| crystal | symmetry | theory | result |
|---|---|---|---|
| Nb2In7N | R-3m | GGA-PBEsol | volume of the unit cell (hexagonal axes) 640.2 Å³; number of formula units Z 3; volume per atom 21.34 Å³ |
| C12H4Cl4S4 | P21/c | HSE06+D3(BJ) | volume of the unit cell 705.1 Å³; number of atoms in the cell 48; volume per atom 14.69 Å³ |
| Ba2H2BrCl3 | Pm | r²SCAN | volume of the unit cell (Z = 1) 208.2 Å³ |
| RuNiGeSi | Pm | GGA-PBE | volume of the unit cell (Z = 2) 109.4 Å³ |
| YNi2Zn | Pmma | SevenNet-0 (machine-learned potential) | volume of the unit cell 128.4 Å³; number of atoms in the cell 8; volume per atom 16.05 Å³ |
| ScAuZn | Cmcm | PET-OMat-S (machine-learned potential) | volume of the unit cell 221.8 Å³; number of formula units Z 4 |
| Ba2TiSnO6 | Amm2 | SevenNet-l3i5+D3(BJ) (machine-learned potential) | volume of the unit cell (20 atoms) 276.4 Å³ |
| α-aluminum trifluoride | R-3c | GGA-PBEsol | volume of the unit cell (hexagonal axes, Z = 6) 265.0 Å³; volume per atom 11.04 Å³ |
| indium vanadate | Cmcm | DFT-LDA | volume of the unit cell 313.9 Å³; number of formula units Z 4 |
| CaNi3CoO8 | R-3m | r²SCAN+U | volume of the unit cell (hexagonal axes) 447.3 Å³; number of formula units Z 3 |
| LaGaBi2 | P6/mmm | MACE-MPA-0 (machine-learned potential) | volume of the unit cell (Z = 6) 728.4 Å³ |
| chromium monoboride | Cmcm | GGA-PBE | volume of the unit cell (8 atoms) 66.80 Å³ |